{"compound": "CuGaSc", "space_group": "P63/mmc, no. 194", "method": "DFT-r2SCAN", "shortest Cu–Ga bond length [Å]": 2.44, "shortest Sc–Cu bond length [Å]": 2.91}